Calculated properties

At the r²SCAN level, monoclinic Ca2 S4 Sr1 Y1 in P2/m shows a real permittivity ε′ at 633 nm of 1.9 and an imaginary part of the dielectric constant at a wavelength of 633 nm of 0.58.

According to r²SCAN, rhombohedral Ag1 Au2 Rh1 Sc4 in R-3m has a real permittivity ε′ at 633 nm of -3.8 and an imaginary part of the dielectric constant at a wavelength of 633 nm of 6.9.

At the r²SCAN level, orthorhombic Al3 Ca1 Ni1 in Pnma shows a real permittivity ε′ at 633 nm of -0.93 and an imaginary part of the dielectric constant at a wavelength of 633 nm of 19.

According to r²SCAN, orthorhombic Al1 Ga2 Mg3 in Ibam has a real permittivity ε′ at 633 nm of -6.2 and an imaginary part of the dielectric constant at a wavelength of 633 nm of 59.

At the r²SCAN+rVV10 level, monoclinic SrC (strontium monocarbide) in C2/m shows a real permittivity ε′ at 633 nm of -1.2 and an imaginary part of the dielectric constant at a wavelength of 633 nm of 3.5.

At the r²SCAN level, rhombohedral Be1 Ce2 Ir3 in R-3m shows a real permittivity ε′ at 633 nm of 2.8 and an imaginary part of the dielectric constant at a wavelength of 633 nm of 31.

According to r²SCAN, tetragonal Ga6 Nb1 Ti1 in P4/mmm has a real permittivity ε′ at 633 nm of 17 and an imaginary part of the dielectric constant at a wavelength of 633 nm of 21.

According to r²SCAN, rhombohedral Ba2 Ga1 Ge1 Pt6 in R-3m has a real permittivity ε′ at 633 nm of 2.1 and an imaginary part of the dielectric constant at a wavelength of 633 nm of 17.